Calculated properties

compound; symmetry; functional; result
SiGeS4; P21; GGA-PBE; "unit cell volume 303.7 Å³; number of formula units Z 2; volume per atom 25.31 Å³"
LuTaO4; P-4m2; GGA-PBE; "unit cell volume (Z = 1) 68.89 Å³; volume per atom 11.48 Å³"
V₂Sn; I4/mmm; r²SCAN-L; "volume of the conventional unit cell 94.85 Å³; number of atoms in the cell 6"
InGa₂P₃; P3m1; GGA-PBEsol; "unit-cell volume (6 atoms) 130.7 Å³; volume per atom 21.78 Å³"
Gd2RuMnO6; Fm-3m; DFT-LDA; "unit cell volume (40 atoms) 432.0 Å³; volume per atom 10.80 Å³"
CoRu₅Sn₆; C2/m; GGA-PBEsol; unit-cell volume (24 atoms) 453.9 Å³
Al₂PAs; R3m; r²SCAN+D4; unit cell volume (hexagonal axes, 12 atoms) 257.8 Å³
Na₃HS; Pm3̄m; rev-vdW-DF2; "cell volume V 84.85 Å³; number of atoms in the cell 5; volume per atom 16.97 Å³"
Ge₂Ga₂S₅; P3̄m1; DFT-LDA; "unit cell volume 164.0 Å³; number of formula units Z 1"
half-Heusler NiScSb; -; PET-OMat-S (machine-learned potential); "unit cell volume 227.3 Å³; number of formula units Z 4"
Zn₂Fe₇O₁₂; C2/m; r²SCAN+U; volume of the unit cell (Z = 4) 896.3 Å³
bismuth oxyfluoride (BiOF); P3m1; HSE06+D3; unit cell volume (Z = 1) 52.89 Å³